DFT results

[r2SCAN] ZrPt6Cu5 (space group Cmmm): real relative permittivity (n² − k²) at 633 nm = -2.8, ε″(633 nm) = 20